DFT results

[PET-MAD-S 1.6 (machine-learned potential)] tetragonal VAg3Cu2 [P4/mmm, #123] (remark: not the ground state): volume of the conventional unit cell = 88.41 Å³, number of formula units Z = 1, volume per atom = 14.74 Å³
[r2SCAN] NaLa3In2Se8 [I-42d]: unit cell volume (Z = 8) = 3222 Å³
[PET-OMat-S (machine-learned potential)] L21 HfNi2Sn: unit cell volume = 245.9 Å³, number of atoms in the cell = 16
[LDA] monoclinic C18Cl12 [C2/c, #15]: unit cell volume (120 atoms) = 2029 Å³
[HSE06] monoclinic Na2ZrTeO6 [P21/c, #14]: conventional cell volume = 237.4 Å³, number of atoms in the cell = 20
[r²SCAN+D3(BJ)] monoclinic Ga4SeS3 [C2/m, #12]: cell volume V = 716.1 Å³, number of atoms in the cell = 32, volume per atom = 22.38 Å³
[MACE-MPA-0 (machine-learned potential)] tetragonal Zn2TiO4 (zinc orthotitanate) [I4/mmm, #139]: unit cell volume = 160.0 Å³, number of formula units Z = 2
[r2SCAN] rhombohedral YIn3Se6 [R3, #146]: unit cell volume (hexagonal axes) = 800.1 Å³, number of atoms in the cell = 30
[r2SCAN] rhombohedral MgHg3S4 [R3m, #160]: conventional cell volume (hexagonal axes) = 605.5 Å³, number of atoms in the cell = 24
[AM05] CsBi4Te6 [C2/m]: unit cell volume (88 atoms) = 3246 Å³
[r²SCAN+U] Magnéli phase V8O15: conventional cell volume (46 atoms) = 462.3 Å³, volume per atom = 10.05 Å³
[r2SCAN] rhombohedral Hf4Co3Ni [R-3m, #166]: volume of the conventional unit cell (hexagonal axes, 24 atoms) = 381.4 Å³, volume per atom = 15.89 Å³
[PBE+D3(BJ)] SnPtS4 [C2/m]: unit cell volume (Z = 4) = 500.3 Å³
[r2SCAN] hexagonal La3Ir2PtSn3 [P-62m, #189]: unit cell volume (Z = 1) = 209.5 Å³, volume per atom = 23.28 Å³
[r2SCAN] orthorhombic MoW [Cmmm, #65]: conventional cell volume (4 atoms) = 63.38 Å³
[PET-OMat-S (machine-learned potential)] orthorhombic PbGe2Te3 [Immm, #71]: unit cell volume = 360.0 Å³, number of atoms in the cell = 12, volume per atom = 30.00 Å³